| crystal | space group | functional | result |
|---|---|---|---|
| C30H36Br2N2O4 | P-1 | r2SCAN+rVV10 | N-site Vzz -6.19 ×10²¹ V/m²; ηQ(N) 0.07; modulus of the nitrogen nuclear quadrupole coupling e²Qq/h 3.06 MHz; highest NQR transition frequency for N 2.35 MHz; Br-site Vzz 79.7 ×10²¹ V/m²; ηQ(Br) 0.29 |
| orthorhombic Y3Au4Sn2Si2 | Immm | r2SCAN | Sn-site Vzz 10.2 ×10²¹ V/m²; ηQ(Sn) 0.59; Si-site Vzz 1.15 ×10²¹ V/m² |